Simulation summary

Sc₂S₃ (Fddd); r2SCAN+rVV10; conventional cell volume 1684 Å³; number of atoms in the cell 80
B₃AlN₄ (P3m1); SevenNet-l3i5 (machine-learned potential); volume of the conventional unit cell 56.60 Å³; number of formula units Z 1
Co3Ga4 (R-3m); DFT-r2SCAN; unit cell volume (hexagonal axes) 269.8 Å³; number of formula units Z 3
K2VAsO5 (Pm); DFT-r2SCAN; unit cell volume 634.7 Å³; number of formula units Z 4; volume per atom 17.63 Å³
NaCa₂Pd₃H₂ (P4/mmm); DFT-r2SCAN; volume of the conventional unit cell (8 atoms) 127.4 Å³
alpha-BiNbO₄; DFT-PBE; unit cell volume 348.0 Å³; number of formula units Z 4; volume per atom 14.50 Å³
Hf₃Zr₃C (P1); DFT-r2SCAN; cell volume 144.9 Å³; number of formula units Z 1; volume per atom 20.70 Å³
MoC (Cmcm); r2SCAN-L; conventional cell volume 90.62 Å³; number of atoms in the cell 8